{"compound": "MnS", "space_group": "P6₃mc", "method": "HSE06", "theoretical least direct gap [eV]": 4.02, "density [g/cm³]": 3.25, "experiment": "density 3.248 g/cm³ (wurtzite)"}